First-principles data

Zn2Nb2Se5 in P1 by r2SCAN+rVV10 -> cell volume V (45 atoms) 968.9 Å³
samarium bismuth sulfide (SmBiS3) in P2_1/m by r2SCAN+rVV10 -> cell volume V (Z = 8) 940.8 Å³
V4WRu intermetallic in Cmmm by BEEF-vdW -> cell volume V (Z = 2) 166.2 Å³, volume per atom 13.85 Å³
rubidium platinum arsenide (RbPtAs) in P2_13 by DFT (r2SCAN) -> cell volume V 313.1 Å³, number of atoms in the cell 12
YScHf2Ag2 in P-1 by DFT (PBEsol) -> cell volume V (12 atoms) 254.0 Å³
WIrRh3Ni3 intermetallic in P-4m2 by DFT (PBEsol) -> cell volume V 101.9 Å³, number of atoms in the cell 8
WRu2Cu intermetallic in P4/mmm by DFT (PBEsol) -> cell volume V (4 atoms) 54.36 Å³, volume per atom 13.59 Å³
InAl5P2Bi4 in Cm by DFT (r2SCAN) -> cell volume V (24 atoms) 688.3 Å³
HfTiMnNi intermetallic in P4mm by PET-OMat-S (machine-learned potential) -> cell volume V 58.32 Å³, number of formula units Z 1
potassium osmium arsenide (K2OsAs2) in Ibam by DFT (r2SCAN) -> cell volume V (20 atoms) 583.4 Å³
SnMoS2Se2 in R3m by rev-vdW-DF2 -> cell volume V (hexagonal axes) 394.6 Å³, number of atoms in the cell 18
magnesium zinc indium oxide (MgZnIn4O8) in F-43m by BLYP -> cell volume V 780.7 Å³, number of formula units Z 4, volume per atom 13.94 Å³